Computed values

According to revPBE0, LuHBrI (P-3m1) (P-3m1 configuration, 25% heteroatomic pairs) (remark: doubtful: it includes the strain energy of another functional's geometry) has an energy difference ΔE with respect to the P-3m1 arrangement having 10% dissimilar-atom pairs of -0.005 meV/atom.